Simulation summary

1. trigonal Mo2CClF (P3m1, no. 156): vdW-DF-cx net moment 0.00 μB per atom
2. CaF2·3H2O (P1): r2SCAN+D3 net moment 0.00 μB per atom
3. orthorhombic OsSiTe (Pmn21, no. 31): r²SCAN net moment 0.00 μB per atom
4. orthorhombic MoLaLi3N4 (I222, no. 23): r²SCAN net moment 0.00 μB per atom
5. hexagonal OsB (P-6m2, no. 187): r²SCAN net moment 0.00 μB per atom
6. rhombohedral BeKB3O6 (R3, no. 146): r²SCAN net moment 0.00 μB per atom
7. Li5Hg2Bi5 (P4mm): r2SCAN+rVV10 net moment 0.00 μB per atom
8. tetragonal In4RbBr5 (P4/mmm, no. 123): r²SCAN net moment 0.00 μB per atom
9. monoclinic SnTiF8 (P2/c, no. 13): r2SCAN+rVV10 net moment 0.00 μB per atom
10. monoclinic Bi2RbIF6 (C2, no. 5): r2SCAN+rVV10 net moment 0.00 μB per atom
11. RbSrBr3 (Pnma): r²SCAN net moment 0.00 μB per atom
12. tetragonal ZrMgN2 (I-42d, no. 122): r²SCAN net moment 0.00 μB per atom